crystal, symmetry, theory, result
Al6P5As, P-4m2, GFN1-xTB (tight binding), unit cell volume (Z = 1) 257.6 Å³
PbSiC2, P3m1, DFT (PBE), conventional cell volume 57.31 Å³; number of atoms in the cell 4
C4H6As10, P21/c, r²SCAN+D3(BJ), cell volume (40 atoms) 698.3 Å³; volume per atom 17.46 Å³
titanium orthosilicate, Cmmm, r2SCAN meta-GGA, unit cell volume (12 atoms) 109.4 Å³; volume per atom 9.116 Å³